Computed values

With DFT-HSE06, we obtain for Ca2SbN3 (space group C2/c) a mean nearest-neighbour (NN) distance of antimony for a coordination number of 5 of 2.114 angstrom.